DFT results

Al3 C2 Zr5 [P2_1/m, monoclinic] by DFT-r2SCAN -> conventional cell volume 1031 Å³, number of atoms in the cell 60
Ag1 Co1 La2 Mg1 [P4/mmm, tetragonal] by DFT-PBEsol -> unit-cell volume (Z = 1) 128.1 Å³, volume per atom 25.63 Å³
Mn5CoSi6 [Immm] by HSE12s (remark: not the ground state; doubtful) -> cell volume V 406.9 Å³, number of atoms in the cell 24
Au3Zn [P4/mmm] by vdW-DF-cx -> conventional cell volume 65.18 Å³, number of formula units Z 1
Ag2 In2 Li1 [R-3m, rhombohedral] by PET-MAD-S 1.6 (machine-learned potential) -> unit cell volume (hexagonal axes, 15 atoms) 289.7 Å³
I1 Li1 O6 Sr2 [C2/m, monoclinic] by DFT-r2SCAN -> unit cell volume 248.4 Å³, number of atoms in the cell 20
Cd3 Hg5 S8 [P3m1, trigonal] by PET-MAD-S 1.6 (machine-learned potential) -> unit cell volume 413.7 Å³, number of formula units Z 1
Hf3Zr [Cmmm] by PET-OMat-S (machine-learned potential) -> cell volume 180.8 Å³, number of formula units Z 2, volume per atom 22.60 Å³
SrAl2Si2 [P-3m1] by rSCAN -> conventional cell volume 112.6 Å³, number of formula units Z 1
Cd2SSe [P-4m2] by DFT (LDA) -> conventional cell volume 101.3 Å³, number of formula units Z 1
L12 ZrRh3 [Pm-3m] by r2SCAN0 -> unit cell volume (Z = 1) 59.24 Å³
Ti3PtP2 [Cmcm] by r2SCAN+rVV10 -> unit cell volume 2245 Å³, number of atoms in the cell 144, volume per atom 15.59 Å³
Mn15 Nb15 Si1 V1 [R3m, rhombohedral] by DFT-r2SCAN -> volume of the unit cell (hexagonal axes) 1357 Å³, number of atoms in the cell 96
Hg6SeTe5 [Pmm2] by PET-MAD-S 1.6 (machine-learned potential) -> volume of the conventional unit cell (12 atoms) 414.7 Å³
Ga8 S2 Se3 Te3 [P3m1, trigonal] by PBE+D3(BJ) -> volume of the unit cell 411.6 Å³, number of formula units Z 1, volume per atom 25.72 Å³
MgHgPb2P4 [I-4] by DFT (LDA) -> volume of the conventional unit cell 415.7 Å³, number of formula units Z 2, volume per atom 25.98 Å³
As1 Na1 Te3 Zn4 [P6_3mc, hexagonal] by HSE06+D3 -> volume of the conventional unit cell 442.1 Å³, number of formula units Z 2
Pt2Mo-type MoNi2 [Immm, orthorhombic] by DFT-PBEsol -> cell volume (6 atoms) 71.36 Å³
Ag1 Mg6 Pd10 [P-31m, trigonal] by DFT-r2SCAN -> unit cell volume (Z = 1) 269.6 Å³
Bi2 Ge1 Mg1 [I-42d, tetragonal] by DFT-HSE06 -> volume of the unit cell (16 atoms) 547.4 Å³
dilithium tungstate-I by DFT-r2SCAN -> unit cell volume (hexagonal axes, Z = 18) 1711 Å³
Co2 Pt7 [Fmmm, orthorhombic] by PET-OMat-S (machine-learned potential) -> volume of the conventional unit cell 530.0 Å³, number of formula units Z 4
ScGaAlN3 [P3m1] by OFR2 -> unit cell volume (Z = 1) 58.12 Å³
Gd1 Pd1 [Cmcm, orthorhombic] by HSE06+D3 -> volume of the conventional unit cell (8 atoms) 173.1 Å³, volume per atom 21.64 Å³
Sm2 Y1 Zn1 [P4mm, tetragonal] by DFT-PBEsol -> unit cell volume (Z = 1) 112.3 Å³, volume per atom 28.07 Å³
Al1 Lu15 O16 Se8 [Cm, monoclinic] by r2SCANh -> unit cell volume 1281 Å³, number of formula units Z 2
Cd1 Mg6 Zn1 [I4/mmm, tetragonal] by PET-OMat-S (machine-learned potential) -> conventional cell volume 342.9 Å³, number of atoms in the cell 16, volume per atom 21.43 Å³
Nb3 P4 Ta1 [C2, monoclinic] by PET-OMat-S (machine-learned potential) -> cell volume 257.6 Å³, number of atoms in the cell 16
Pd1 Ru1 Sb1 [F-43m, cubic] by DFT-r2SCAN -> unit-cell volume (Z = 4) 222.0 Å³
Pd3Cu7 [C2/m] by HISS -> unit-cell volume (20 atoms) 259.0 Å³
Bi1 Ge2 In1 Te5 [Cm, monoclinic] by DFT-r2SCAN -> unit cell volume 591.2 Å³, number of formula units Z 2
P2 Sr1 [P2_1/c, monoclinic] by DFT-r2SCAN -> volume of the conventional unit cell 441.4 Å³, number of formula units Z 6, volume per atom 24.52 Å³